First-principles data

compound  symmetry  functional  remark  result
VNi<sub>2</sub>Si  Fm-3m, no. 225  SevenNet-l3i5 (machine-learned potential)  -  unit cell volume 185.4 Å³; number of atoms in the cell 16; volume per atom 11.59 Å³
Hf<sub>3</sub>ZrCN<sub>3</sub>  P3m1, no. 156  PBEsol  -  conventional cell volume 93.87 Å³; number of formula units Z 1
Ge7S5SeTe  R3m  PBEsol  doubtful: it relaxed to a cell whose proportions differ from the given one's by over 8%  unit cell volume (hexagonal axes, 42 atoms) 865.7 Å³
antifluorite Na<sub>2</sub>Se  -  r²SCAN  -  unit-cell volume (Z = 4) 309.3 Å³